Within r2SCAN, Ga2CuPtLa (P4/nmm, #129) is found to have an occupation n_5d per La atom of 2.1, an occupied La 5d band centre relative to EF of -2.57 eV, an occupation n_4f per La atom of 0.2, an occupied La 4f band centre relative to EF of -1.88 eV, an occupation n_5d per Pt atom of 8.9 and an occupied Pt 5d band centre relative to EF of -3.57 eV.

Within r²SCAN+rVV10, a (110) slab of C10H8CoN2S2 (C2/c, #15) (H termination above H, C, C, H, CoN, N, CH, C, S and C2S, from the bulk band edges) is found to have a surface electron affinity χ of 3.22 eV.